1. Co₄B₆O₁₃ (space group #217): r2SCAN+U magnetic moment per formula unit 0.00 μB